DFT results

r2SCAN meta-GGA run on CsNaCdO2 in P21/c, no. 14 finished: net magnetic moment = 0.00 μB per formula unit
DFT (PBE) run on MnPtPdNi in Pmmm, no. 47 finished: net magnetic moment = 4.57 μB per formula unit
r2SCAN meta-GGA run on Rb2NpO4 in I4/mmm, no. 139 finished: net magnetic moment = 0.00 μB per formula unit
r2SCAN+rVV10 run on PdPtI8 in I41, no. 80 finished: net magnetic moment = 0.00 μB per formula unit
HSE06 hybrid DFT run on MnRhCl6 in C2 (remark: another spin order may be lower) finished: net magnetic moment = 4.0 μB per formula unit
r2SCAN meta-GGA run on PbW2O7 in I4/mmm finished: net magnetic moment = 0.00 μB per formula unit
r2SCAN meta-GGA run on Ho2Ni3Ge in R-3m, no. 166 (remark: 4f moments left out) finished: net magnetic moment = 0.00 μB per formula unit
r2SCAN meta-GGA run on ScMgB in Cmcm, no. 63 finished: net magnetic moment = 0.00 μB per formula unit
DFT-LDA run on Hf3VN4 in Pm-3m, no. 221 (remark: not the ground state) finished: net magnetic moment = 1.27 μB per formula unit
r2SCAN meta-GGA run on SrCu4Au3O12 in Im-3 finished: net magnetic moment = 0.89 μB per formula unit
r2SCAN meta-GGA run on MgCo6Ga5 in Immm, no. 71 finished: net magnetic moment = 0.00 μB per formula unit
r2SCAN+rVV10 run on aluminium monotelluride in I4/mmm, no. 139 finished: net magnetic moment = 0.00 μB per formula unit